When Y6SbAs2Se3 [C2/m] is calculated with r2SCAN+rVV10, the quadrupole coupling size (As) is 10.3 MHz and the highest NQR line (As) is 5.25 MHz.

We ran r2SCAN meta-GGA on Ta2TiP [Cmcm] and found that its quadrupole coupling size (Ta) is 1042 MHz, its highest NQR line (Ta) is 209 MHz, its field gradient Vzz (P) is 2.04 ×10²¹ V/m² and its field gradient's asymmetry (P) is 0.47.

When Na2CoCl6 [P21/c] is calculated with r2SCAN+U, the quadrupole coupling size (Co) is 126 MHz and the highest NQR line (Co) is 26.4 MHz.

We ran r2SCAN meta-GGA on Cu2Pt2Pd [Cmmm] and found that its quadrupole coupling size (Cu) is 7.91 MHz and its highest NQR line (Cu) is 4.03 MHz.

When Zn2PdSr [R-3m] is calculated with r2SCAN meta-GGA, the quadrupole coupling size (Pd) is 88.0 MHz, the highest NQR line (Pd) is 26.4 MHz, the field gradient Vzz (Zn) is 8.73 ×10²¹ V/m², the field gradient's asymmetry (Zn) is 0.00, the quadrupole coupling size (Zn) is 25.7 MHz and the highest NQR line (Zn) is 7.72 MHz.

When SnTi2ZrC [P4/mmm] is calculated with r2SCAN meta-GGA, the quadrupole coupling size (Ti) is 71.0 MHz, the highest NQR line (Ti) is 15.0 MHz, the field gradient Vzz (Sn) is 7.13 ×10²¹ V/m², the field gradient's asymmetry (Sn) is 0.11, the field gradient Vzz (C) is 0.67 ×10²¹ V/m² and the field gradient's asymmetry (C) is 0.02.

When Zn3Ni2Zr3 [P-62m] is calculated with r2SCAN meta-GGA, the quadrupole coupling size (Ni) is 21.4 MHz, the highest NQR line (Ni) is 10.7 MHz, the field gradient Vzz (Zn) is -4.37 ×10²¹ V/m², the field gradient's asymmetry (Zn) is 0.80, the quadrupole coupling size (Zn) is 12.9 MHz and the highest NQR line (Zn) is 3.52 MHz.

When CeAsOSe2 [P21/m] is calculated with r2SCAN meta-GGA, the quadrupole coupling size (O) is 0.500 MHz and the highest NQR line (O) is 0.142 MHz.

We ran r2SCAN meta-GGA on Bi2Ga2Al2O9 [Pbam] and found that its quadrupole coupling size (Ga) is 12.5 MHz, its highest NQR line (Ga) is 7.19 MHz, its field gradient Vzz (Al) is -0.88 ×10²¹ V/m², its field gradient's asymmetry (Al) is 0.58, its quadrupole coupling size (Al) is 3.12 MHz and its highest NQR line (Al) is 0.884 MHz.

When VSnKCl6 [P312] is calculated with r2SCAN+U+rVV10, the quadrupole coupling size (Cl) is 16.0 MHz and the highest NQR line (Cl) is 8.67 MHz.

We ran r2SCAN meta-GGA on CoMnGe [P4/nmm] and found that its quadrupole coupling size (Co) is 9.46 MHz, its highest NQR line (Co) is 2.03 MHz, its field gradient Vzz (Ge) is -3.17 ×10²¹ V/m², its field gradient's asymmetry (Ge) is 0.00, its quadrupole coupling size (Ge) is 15.0 MHz and its highest NQR line (Ge) is 2.50 MHz.

We ran r2SCAN+U+rVV10 on MnYCsCl6 [P312] and found that its quadrupole coupling size (Cl) is 8.82 MHz and its highest NQR line (Cl) is 4.67 MHz.

When Ga2In2Ba3Ge4 [P-3m1] is calculated with r2SCAN meta-GGA, the quadrupole coupling size (Ga) is 3.84 MHz and the highest NQR line (Ga) is 1.92 MHz.

We ran r2SCAN meta-GGA on Zr2Ni6Cu [C2/m] and found that its quadrupole coupling size (Cu) is 22.5 MHz and its highest NQR line (Cu) is 12.9 MHz.

We ran r2SCAN meta-GGA on CrB-type NiHf and found that its quadrupole coupling size (Ni) is 20.2 MHz and its highest NQR line (Ni) is 10.4 MHz.

We ran r2SCAN meta-GGA on Zr2NaK3O6 [C2/m] and found that its quadrupole coupling size (Zr) is 17.3 MHz and its highest NQR line (Zr) is 5.19 MHz.

When Zn2Tl3Cl2F5 [I4/mmm] is calculated with r2SCAN+rVV10, the quadrupole coupling size (Cl) is 14.9 MHz and the highest NQR line (Cl) is 7.45 MHz.

When Ni6CrMg [P4/mmm] is calculated with r2SCAN meta-GGA, the quadrupole coupling size (Cr) is 1.22 MHz and the highest NQR line (Cr) is 0.608 MHz.

When RhCoMo2 [Pmmm] is calculated with r2SCAN meta-GGA, the quadrupole coupling size (Co) is 23.1 MHz, the highest NQR line (Co) is 4.94 MHz, the field gradient Vzz (Rh) is 1.22 ×10²¹ V/m² and the field gradient's asymmetry (Rh) is 0.71.

When ScZrRh [Cmcm] is calculated with r2SCAN meta-GGA, the quadrupole coupling size (Zr) is 43.6 MHz, the highest NQR line (Zr) is 13.0 MHz, the field gradient Vzz (Rh) is -4.53 ×10²¹ V/m² and the field gradient's asymmetry (Rh) is 0.03.

When Rb3LuSb2O6 [P-3m1] is calculated with r2SCAN meta-GGA, the quadrupole coupling size (Sb) is 397 MHz, the highest NQR line (Sb) is 119 MHz, the field gradient Vzz (O) is 8.27 ×10²¹ V/m², the field gradient's asymmetry (O) is 0.10, the quadrupole coupling size (O) is 5.12 MHz and the highest NQR line (O) is 1.53 MHz.

When MgNiP [P-62m] is calculated with r2SCAN meta-GGA, the quadrupole coupling size (Ni) is 5.65 MHz and the highest NQR line (Ni) is 2.96 MHz.

We ran r2SCAN meta-GGA on Zn2SrCs3F9 [P-3m1] and found that its quadrupole coupling size (Zn) is 0.998 MHz and its highest NQR line (Zn) is 0.299 MHz.

We ran r2SCAN meta-GGA on GaZn2Ru [P21/m] and found that its quadrupole coupling size (Ga) is 25.0 MHz and its highest NQR line (Ga) is 13.0 MHz.